Simulation summary

tetragonal AlRuTa2 (I4/mmm), constrained to the Ta2RuCu lattice | DFT (PBEsol) | in-plane ρλ product 8.176 10⁻¹⁶ Ω m² | c-axis resistivity–mean free path product 4.984 10⁻¹⁶ Ω m²
TaNbC2 (P-4m2) | DFT (PBE) | minimum optical phonon frequency ω_min at the Γ point (imaginary modes negative) 130.0 cm-1